{"formula": "Y-Ir-In compound Y4IrIn3", "sg": "P4/mmm", "xc": "r²SCAN", "magnetization M [Bohr magnetons per atom]": 0.02}
{"formula": "erbium hafnium zinc silicide (ErHfZnSi2)", "sg": "Pmm2", "xc": "r²SCAN", "remark": "4f moments left out", "magnetization M [Bohr magnetons per atom]": 0.00}